formula	space group	method	remark	total magnetic moment per formula unit [μB]
MnGeO3	Pbca	HSEsol	in its own antiferromagnetic order	0.00
Cs8Cu16PdV7Se32	P1	r2SCAN+rVV10	the magnetic order is undecided	1.00